DFT results

At the r²SCAN level, AlNi6B3 (Cmc2_1) shows a plasma frequency ωp of 2.63 eV, a Fermi-surface rms average of vF of 2.53 ×10⁵ m/s, a product of electrical resistivity ρ and carrier mean free path λ of 20.0 ×10⁻¹⁶ Ω m², a minimum plasma frequency of 2.60 eV, a plasma frequency along the direction where it is highest of 2.65 eV and a ρλ product along the best axis of 19.2 ×10⁻¹⁶ Ω m². According to r²SCAN, Cu4PtLa (F-43m) has a plasma frequency ωp of 4.17 eV, a Fermi-surface rms average of vF of 4.11 ×10⁵ m/s and a product of electrical resistivity ρ and carrier mean free path λ of 12.8 ×10⁻¹⁶ Ω m².